formula & symmetry & theory & G-modulus [GPa] & E-modulus [GPa] & Poisson coefficient & ρ [g cm⁻³] & bulk modulus [GPa] & universal anisotropy index (5G_V/GR + KV/KR − 6) \\
\hline
Pd2AuIn & P4/mmm & r2SCAN & 56.2 & 150 & 0.34 & 13.1 & 154 & 0.46 \\
SrLaRu2Ge2 & P4mm & r2SCAN & 35.8 & 88.2 & 0.23 & 6.98 & 43.0 & 2.5 \\